Calculated properties

When AgIBr2 (C2/m) is calculated with r2SCAN+D4, the average volume per atom is 30.9 Å^3/atom.
We ran HSE12s on a (100)-oriented surface of BeCdSe2 (Pna21) (13.5 Å thick film) (remark: doubtful: it includes the strain energy of another functional's geometry) and found that its E_surf is 0.35 J m⁻².
When ordered Ga0.5Al0.5VO3 (R3) is calculated with r2SCAN+U, the E_above_hull is 48 meV per atom and the crystallographic density Dx is 5.06 g/cm^3.
When Th4Ge3N2 (C2/m) is calculated with r²SCAN, the electric field gradient Vzz at N is -0.96 ×10²¹ V/m², the asymmetry parameter of the electric field gradient at N is 0.19, the modulus of the nitrogen nuclear quadrupole coupling e²Qq/h is 0.474 MHz and the highest N NQR frequency is 0.379 MHz.